Simulation summary

crystal, symmetry, functional, remark, result
dysprosium protactinium oxide DyPaO4, P4/mmm, r2SCAN, -, unit cell volume 77.04 Å³; number of formula units Z 1
lithium scandium sulfide LiScS2, R-3m, r2SCAN, -, unit cell volume (hexagonal axes) 215.2 Å³; number of atoms in the cell 12; volume per atom 17.93 Å³
thallium scandium hafnium selenide Tl3Sc3HfSe8, R-3m, r2SCAN+rVV10, -, unit cell volume (hexagonal axes) 1209 Å³; number of atoms in the cell 45; volume per atom 26.86 Å³
lithium titanium sulfide Li2Ti3S6, C2/m, r2SCAN, -, unit cell volume 384.3 Å³; number of atoms in the cell 22; volume per atom 17.47 Å³
CdMn3Te4, P-3m1, PBE, not the ground state, unit cell volume (8 atoms) 196.0 Å³
Y2SnSbTe2, P-4m2, r2SCAN+rVV10, -, unit cell volume (6 atoms) 166.9 Å³
Ga6Al2P4SbAs3, Cm, PBEsol, -, unit cell volume (32 atoms) 706.5 Å³
Ta2NbAsP2, Amm2, PBEsol, -, unit cell volume (Z = 2) 192.3 Å³
Cd(OH)Cl·4H2O, P1, r2SCAN+rVV10, -, unit cell volume (Z = 1) 155.5 Å³; volume per atom 9.720 Å³
Cs2Pb2O5, C2/m, r2SCAN, -, unit cell volume 394.2 Å³; number of atoms in the cell 18
Li4PdPt3H4, P4/mmm, vdW-DF-cx, -, unit cell volume 116.4 Å³; number of formula units Z 1; volume per atom 9.700 Å³
TiTaMo intermetallic, I4mm, r2SCAN, -, unit cell volume (Z = 2) 100.3 Å³
CrB3P, P2_1/c, PBE, -, unit cell volume (Z = 4) 182.6 Å³
RbLiBr2, Immm, r2SCAN+D3(BJ), -, unit cell volume (16 atoms) 489.9 Å³
Na3Bi2(PO4)3, P6_3/m, r2SCAN, -, unit cell volume (Z = 2) 550.8 Å³
rubidium sodium silver chloride RbNaAg2Cl4, I222, r2SCAN+rVV10, -, unit cell volume 420.0 Å³; number of atoms in the cell 16